DFT results

According to PBEsol, Ga6PAs2Sb3 (P3m1) has a unit cell volume (Z = 1) of 301.5 Å³. According to PBEsol, Sc1 Se2 Tl1 (R-3m, no. 166) has a unit cell volume (hexagonal axes) of 300.0 Å³ and a number of formula units Z of 3. According to r2SCAN, B1 C2 Cr1 V2 (Cmcm, no. 63) has a unit cell volume (24 atoms) of 209.0 Å³ and a volume per atom of 8.710 Å³. At the PBEsol level, Mo1 S6 Sr3 (C2/m, no. 12) shows a unit cell volume (Z = 2) of 491.3 Å³.